Calculated properties

With LDA, we obtain for a 2D sheet of Cr₂SbBr₂I (Pmm2) (1 layer) (remark: doubtful) a cleavage energy of 0.22 J/m².